{"compound": "PbTaO4", "space_group": "P63/mmc", "method": "r²SCAN+rVV10", "net magnetic moment μ [Bohr magnetons per atom]": 0.00}
{"compound": "CuWPN4", "space_group": "I-4", "method": "PBE", "net magnetic moment μ [Bohr magnetons per atom]": 0.00}
{"compound": "rhombohedral AgBiSe2", "space_group": "R-3m", "method": "r²SCAN", "net magnetic moment μ [Bohr magnetons per atom]": 0.00}
{"compound": "TlMnF6", "space_group": "P-1", "method": "r²SCAN+U", "net magnetic moment μ [Bohr magnetons per atom]": 0.00}
{"compound": "Fe2SbPSe6", "system": "2D sheet", "method": "LDA", "net magnetic moment μ [Bohr magnetons per atom]": 0.16}
{"compound": "TaSeS", "space_group": "P-3m1", "method": "r²SCAN+rVV10", "remark": "the magnetic order is undecided", "net magnetic moment μ [Bohr magnetons per atom]": 0.25}
{"compound": "ThReSi", "space_group": "I41md", "method": "r²SCAN", "net magnetic moment μ [Bohr magnetons per atom]": 0.00}
{"compound": "Co4AlB4", "space_group": "Immm", "method": "r²SCAN", "remark": "the magnetic order is undecided", "net magnetic moment μ [Bohr magnetons per atom]": 0.00}